DFT results

1. YZrZnCd (I4/mmm): HSE06 hybrid DFT volume of the unit cell 356.2 Å³, number of formula units Z 4
2. alpha-As2Te3: r2SCAN+rVV10 volume of the unit cell 585.8 Å³, number of formula units Z 4
3. As2BiO8Sm (I-4, tetragonal): r2SCAN meta-GGA volume of the unit cell (24 atoms) 299.3 Å³
4. Li4O6OsTi (C2, monoclinic): r2SCAN meta-GGA volume of the unit cell 212.6 Å³, number of formula units Z 2
5. Sc4In3N7 (I4/mmm): mBEEF volume of the unit cell 336.7 Å³, number of formula units Z 2
6. matlockite-type BaFBr (P4/nmm): PET-OMAD-S (machine-learned potential) volume of the unit cell (Z = 2) 147.9 Å³
7. MnO5SiZn2 (P4/nmm, tetragonal): PBE+U volume of the unit cell 204.7 Å³, number of formula units Z 2
8. Cu3NaS2 (R-3m, rhombohedral): optB88-vdW volume of the unit cell (hexagonal axes) 303.7 Å³, number of atoms in the cell 18, volume per atom 16.87 Å³
9. Pb3SeTe2 (C2/c): DFT (PBEsol) volume of the unit cell (Z = 4) 761.7 Å³, volume per atom 31.74 Å³
10. Mn3FeN (Pm-3m): r2SCAN meta-GGA volume of the unit cell (Z = 1) 59.90 Å³
11. ordered Cd0.5Hg0.5Se (I-42d, tetragonal): vdW-DF3-opt2 volume of the unit cell (16 atoms) 471.4 Å³
12. AgInPdPt (I4/mmm, tetragonal): DFT (PBEsol) volume of the unit cell (16 atoms) 261.8 Å³
13. Nd2O7V2 (Fd-3m, cubic): PET-OMat-S (machine-learned potential) volume of the unit cell (Z = 8) 1106 Å³